First-principles data

r2SCAN+U predicts that the (10-12) facet of VSnMnF₆ in P-31c, No. 163 (terminated by 2 F, with 2 F and MnV beneath, from the bulk band edges) has a surface ionization energy of 4.37 eV.
HSE06 + spin-orbit coupling gives Ge₄As₂Te₇ in R-3m, No. 166 a undoped carriers of each sign (300 K) of 1.2e+17 per cm³, a undoped carriers of each sign (600 K) of 3.4e+18 per cm³ and a undoped carriers of each sign (900 K) of 1.7e+19 per cm³.